When an α-Ge3N4(10-10)/hexagonal WSe2(0001) junction is calculated with r2SCAN+rVV10, the work of interfacial separation is 0.547 J m-2, the d_min (film–substrate) is 2.55 angstrom and the interface dipole potential is 1.19 eV.
When a monoclinic SrBi2O4(100)/rhombohedral KDyS2(10-14) junction is calculated with r2SCAN+rVV10, the work of interfacial separation is 0.39 J m-2, the d_min (film–substrate) is 2.29 angstrom and the interface dipole potential is -0.65 eV.
We ran r2SCAN+rVV10 on a Ni(001) coating on Sn-terminated Zr2SnC(0001) (211 MAX structure) (remark: this method failed its lab check) and found that its work of separation (WoS) is 3.47 J m-2, its work of adhesion Wad (at most 2γ_metal) is 3.47 J m-2 and its equilibrium wetting angle θeq is 79 degrees.
We ran r2SCAN+rVV10 on a hexagonal NbSe2(0001)/hexagonal LiO(0001) junction (remark: this method failed a lab check: work of separation) and found that its work of interfacial separation is 0.63 J m-2.
When a tetragonal NbP(101)/monoclinic CuAl(10-1) junction is calculated with r2SCAN+rVV10, the work of interfacial separation is 2.61 J m-2, the d_min (film–substrate) is 2.24 angstrom and the contact potential Vc is 0.01 eV.
When P63/mmc Ti(0001) on P63/mmc InSe(0001) is calculated with r2SCAN+rVV10 (remark: this method failed a lab check: work of separation), the work of interfacial separation is 2.23 J m-2.
We ran r2SCAN+rVV10 on a monoclinic CoGe(110)/cubic Na2Se(111) junction (remark: this method failed a lab check: work of separation) and found that its work of interfacial separation is 0.752 J m-2.
We ran r2SCAN+rVV10 on a cubic SrF2(111)/orthorhombic Rb2PtS2(011) junction and found that its work of interfacial separation is 0.309 J m-2, its d_min (film–substrate) is 2.71 angstrom and its interface dipole potential is 0.577 eV.
We ran r2SCAN+rVV10 on an AlB2-type YSi2(10-11)/hexagonal HfB2(0001) junction and found that its work of interfacial separation is 3.51 J m-2, its d_min (film–substrate) is 2.68 angstrom and its contact potential Vc is -0.73 eV.
When Pnma LaScO3(001) on Pm-3m BaSnO3(110) is calculated with r2SCAN+rVV10, the work of interfacial separation is 3.23 J m-2, the d_min (film–substrate) is 2.03 angstrom and the interface dipole potential is -0.183 eV.
We ran r2SCAN+rVV10 on a 413 MAX phase AlTi4N3(0001)/fcc Th(100) junction and found that its work of interfacial separation is 3.27 J m-2, its d_min (film–substrate) is 2.82 angstrom and its contact potential Vc is 1.31 eV.
We ran r2SCAN+rVV10 on a cubic BaS(100)/monoclinic Ga2Se3(010) junction and found that its work of interfacial separation is 0.552 J m-2, its d_min (film–substrate) is 2.24 angstrom and its interface dipole potential is -1.71 eV.
We ran r2SCAN+rVV10 on a hexagonal perovskite Ba5Ta4O15(0001)/cubic LaP(100) junction and found that its work of interfacial separation is 0.52 J m-2, its d_min (film–substrate) is 2.76 angstrom and its interface dipole potential is -1.60 eV.
We ran r2SCAN+rVV10 on an orthorhombic CsS(101)/rhombohedral NaInSe2(10-11) junction and found that its work of interfacial separation is 0.35 J m-2, its d_min (film–substrate) is 2.70 angstrom and its interface dipole potential is -1.21 eV.
We ran r2SCAN+rVV10 on P42/mnm ZnSb2O6(100) on P2/c NiWO4(010) and found that its work of interfacial separation is 0.83 J m-2, its d_min (film–substrate) is 1.93 angstrom and its interface dipole potential is 0.83 eV.
We ran r2SCAN+rVV10 on a marcasite-type CuSe2(010)/X1-La2SiO5(10-1) junction (remark: this method failed a lab check: work of separation) and found that its work of interfacial separation is 0.46 J m-2.
When a bcc Cs(110)/monoclinic As2Se3(010) junction is calculated with r2SCAN+rVV10 (remark: this method failed a lab check: work of separation), the work of interfacial separation is 1.02 J m-2.
When R-3m Sb2Te3(0001) on R-3m RbLaSe2(0001) is calculated with r2SCAN+rVV10, the work of interfacial separation is 0.27 J m-2, the d_min (film–substrate) is 3.78 angstrom and the interface dipole potential is 2.40 eV.
We ran r2SCAN+rVV10 on a trigonal SnS2(0001)/apatite Ca5P3O12F(0001) junction and found that its work of interfacial separation is 0.293 J m-2, its d_min (film–substrate) is 3.04 angstrom and its interface dipole potential is 0.0433 eV.
We ran r2SCAN+rVV10 on a chalcopyrite AgInTe2(110)/rhombohedral Bi2Te3(0001) junction and found that its work of interfacial separation is 0.18 J m-2 and its d_min (film–substrate) is 3.36 angstrom.
We ran r2SCAN+rVV10 on Cmcm ScSi(010) on Amm2 BaTiO3(010) (remark: this method failed a lab check: work of separation) and found that its work of interfacial separation is 1.50 J m-2.
We ran r2SCAN+rVV10 on a fcc Al(111)/CsCl-type TmTl(110) junction, lattice match 2 and found that its work of interfacial separation is 1.77 J m-2, its d_min (film–substrate) is 2.82 angstrom and its contact potential Vc is 0.272 eV.
When a WC-type ZrTe(11-20)/bcc W(111) junction is calculated with r2SCAN+rVV10, the work of interfacial separation is 2.88 J m-2, the d_min (film–substrate) is 2.65 angstrom and the contact potential Vc is -0.571 eV.
When a cubic HoTl(110)/cubic TiNiSn(110) junction is calculated with r2SCAN+rVV10 (remark: this method failed a lab check: work of separation), the work of interfacial separation is 2.54 J m-2.
We ran r2SCAN+rVV10 on a bcc Nb(100)/rhombohedral CaMgC2O6(10-14) junction (remark: this method failed a lab check: work of separation) and found that its work of interfacial separation is 0.87 J m-2.
When a tetragonal Hf3Ge(100)/L12 NbRh3(100) junction is calculated with r2SCAN+rVV10, the work of interfacial separation is 4.75 J m-2, the d_min (film–substrate) is 2.44 angstrom and the contact potential Vc is -0.96 eV.
When a tetragonal MoSi2(001)/cubic ScNiBi(100) junction is calculated with r2SCAN+rVV10 (remark: this method failed a lab check: work of separation), the work of interfacial separation is 2.67 J m-2.
When a pyroxene-type BiGaO3(001)/tetragonal Si3Ge(112) [diamond structure (110)] junction is calculated with r2SCAN+rVV10, the work of interfacial separation is 1.62 J m-2, the d_min (film–substrate) is 1.69 angstrom and the interface dipole potential is -0.360 eV.
When K(110) on BaF2(111) (fluorite structure) is calculated with r2SCAN+rVV10 (remark: this method failed a lab check: a work of adhesion's change between two substrates), the work of separation (WoS) is 0.24 J m-2 and the work of adhesion Wad (at most 2γ_metal) is 0.24 J m-2.
When a tetragonal Cu2HgGeS4(001)/orthorhombic BaTiO3(100) junction is calculated with r2SCAN+rVV10, the work of interfacial separation is 0.883 J m-2, the d_min (film–substrate) is 1.92 angstrom and the interface dipole potential is -0.329 eV.
When a β-Ba2TiO4(001)/cubic SrTiO3(100) junction is calculated with r2SCAN+rVV10, the work of interfacial separation is 1.23 J m-2, the d_min (film–substrate) is 1.93 angstrom and the interface dipole potential is -1.91 eV.
We ran r2SCAN+rVV10 on an ε-Cu15Si4(100)/orthorhombic AuSn4(010) junction and found that its work of interfacial separation is 1.67 J m-2, its d_min (film–substrate) is 2.64 angstrom and its contact potential Vc is 0.430 eV.